r²SCAN+U predicts that BeV2O6 [P43212] has a crystallographic density D_x of 2.21 g/cm3 and a decomposition energy ΔE_d (compound minus competing phases) of 19 meV per atom. r²SCAN gives TlInS2-III [P63/mmc] a crystallographic density D_x of 6.59 g/cm3, a decomposition energy ΔE_d (compound minus competing phases) of -22 meV per atom and a cohesion energy of 3.29 eV per atom. r²SCAN predicts that Fe62Ga5B33 amorphous alloy (remark: a learned potential made the glass) has a dens. of 7.099 g/cm3, a mean coordination number ⟨r⟩ of 11.8, a mean nearest-neighbour bond distance of 2.387 Å and a ΔE_f of -0.030 eV per atom. In the lab, TiO2 (rutile, P42/mnm) shows a density of 4.17 g/cm³ (given as specific gravity). HSE predicts that TiO2 [Pna21] has a crystallographic density D_x of 1.849 g/cm3, a ⟨d_NN⟩ of 1.799 Å, a lattice constant a of 5.877 Å, a unit-cell parameter b of 8.311 Å, a length of lattice vector c of 5.876 Å and an average distance from the Ti site to its 4 nearest neighbors of 1.799 Å.